Simulation summary

With HSE06+SOC, we obtain for p-type transport in rhombohedral AlTa3(PO4)6 [R3] (remark: The holes are so heavy that they may hop rather than move in bands, which the calculation assumes) a Seebeck coefficient α for a doping density of 1e+18/cm³ at 900 K of 814 uV/K, a Seebeck coefficient α for a doping density of 1e+19/cm³ at 900 K of 616 uV/K, a Seebeck coefficient α for a doping density of 1e+20/cm³ at 900 K of 417 uV/K and a Seebeck coefficient α for a doping density of 1e+21/cm³ at 900 K of 218 uV/K.

With DFT-HSE06, we obtain for Zr_Hf (11-fold site) in hexagonal Hf2Ge [P-62m] (1 of 18 replaced) a ΔE_sub of -0.3 eV.

Calculations on the ScCo/AlN(000-1) interface with DFT-r2SCAN yield a specific interface energy γ_i of 1.91 J m⁻².

Calculations on orthorhombic La3Bi2Te [Immm] with r2SCAN+rVV10 yield an elastic shear modulus of 30.7 GPa, a Young's modulus (Y) of 77.9 GPa, a Poisson's ratio (μ) of 0.27, a calculated density of 7.51 g/cm³, a bulk modulus −V(∂P/∂V) of 55.7 GPa and a universal elastic anisotropy (A_U) of 2.1.

With r2SCAN+rVV10 with HSE06 band edges, we obtain for the cubic BaSe(100)/orthorhombic Sr2Sn(100) heterojunction a valence-band edge of BaSe above that of Sr2Sn of -2.55 eV and a conduction-band edge of BaSe above that of Sr2Sn of -0.414 eV.

When the interface of InP with CdS is measured, the valence band offset is 0.77 eV (in size, (100) face, crystalline CdS on InP(100), photoemission). With r2SCAN+rVV10 with HSE06 band edges, we obtain for the cubic InP(110)/cubic CdS(110) heterojunction a valence-band edge of InP above that of CdS of 0.88 eV.

With DFT-r2SCAN, we obtain for a (201) slab of monoclinic VW2Mo2 [C2/m] a surface energy per unit area of 3.6 J m⁻².

Calculations on the 119Sn Mössbauer spectrum of hexagonal Ti6CoSn2 [P-62m] with DFT-r2SCAN yield a Sn isomer shift δ (vs. CaSnO3 or SnO2) of 1.73 mm/s, a QS(Sn) of -1.53 mm/s, a tin electric field gradient (V_zz) of 18.5 ×10²¹ V/m² and an EFG asymmetry parameter η at the Sn site of 0.02.